Nd2NiMnO6 double perovskite by r2SCAN+U → site moments without 4f moments (Ni) 1.65 μB, site moments without 4f moments (Mn) 2.73 μB
Er6CoBr10 (P-1, triclinic) by r2SCAN+rVV10 → site moments without 4f moments (Co) -0.29 μB